Computed values

| compound | symmetry | system | method | remark | result |
|---|---|---|---|---|---|
| MoSeTe/PtSTe vdW heterojunction | - | - | HSE06 with r2SCAN's spin-orbit shift | - | calculated bandgap of the bottom layer 1.23 eV; calculated bandgap of the top layer 1.59 eV |
| SnGdLi | #186 | - | DFT-r2SCAN | - | Sn 5p orbital occupancy per atom 3.5; occupied Sn 5p band centre relative to EF -1.66 eV |
| NbTiBa₂S₆ | #166 | - | DFT-r2SCAN | - | hull distance 27 meV per atom; cohesion energy 5.13 eV atom⁻¹; D_calc 4.34 g cm⁻³ |
| Dy₂TbLi₃Se₆ | #12 | - | DFT-HSE06 | 4f levels left out | calculated Eg (direct) 2.93 eV |
| BiSn₃Pt₄Ca₂ | #115 | - | DFT-r2SCAN | - | average Bader volume of Ca 15.3 Å3; average Bader volume of Pt 27.8 Å3; average Bader volume of Sn 21.5 Å3; average Bader volume of Bi 25.3 Å3 |
| AlGaHgSe₃Te | #1 | - | DFT-PBEsol | - | K0 35 GPa |
| Sc₅CSe₄ | #87 | - | DFT-r2SCAN | - | electron spin polarisation at εF 7 % |
| HfPtZn2 | Fm-3m | - | DFT-r2SCAN | - | K0 167 GPa |
| SnZnCu₂Te₂Se₂ | #5 | - | r2SCAN with spin–orbit coupling | The undoped crystal's own electrons and holes change the coefficient by 10 μV/K or more up to 10¹⁹ per cm³ at 300 K, up to 10²⁰ at 600 K and up to 10²⁰ at 900 K, and the second set's often at heavier doping and lower temperature too. Those values, of which some even have their sign reversed, hang on the gap, and on giving electrons and holes the same relaxation time. r2SCAN usually makes a gap too narrow. HSE06 gives these bands a gap of 0.50 eV | thermopower S at 300 K (undoped, direction of third-highest electrical conductivity) -109 μV/K; thermopower S at 600 K (undoped, direction of third-highest electrical conductivity) -62 μV/K; thermopower S at 900 K (undoped, direction of third-highest electrical conductivity) -20 μV/K |
| Sn₃CoMg | #12 | - | DFT-r2SCAN | - | ε2^inter(3 eV) 24; ε2^inter(5 eV) 5.9 |
| CuTi₂ | #139 | 600 K | DFT-r2SCAN | - | median mean free path (MFP) of heat-conducting phonons 4.8 nm; median velocity of the phonons responsible for heat conduction 3.0 km/s; median τ of heat-carrying phonons 1.7 ps |
| PtLa₂Se | #123 | - | DFT-HSE06 | - | volume 28 A^3/atom |
| PuFeLi₂O₆ | #146 | - | r2SCAN+U | - | site-resolved magnetic moment (Fe) 3.92 μB; site-resolved magnetic moment (Pu) 1.44 μB |
| Nb₄Zr₂Ge₃C₃ | #15 | - | DFT-r2SCAN | - | volume 15 A^3/atom |
| RuSeS | #198 | - | DFT-r2SCAN | - | hull distance 18 meV per atom; cohesion energy 4.52 eV atom⁻¹; D_calc 7.21 g cm⁻³ |
| Sc5AgAu4 | P4/mmm | - | DFT-PBEsol | - | E_f -0.7 eV atom⁻¹ |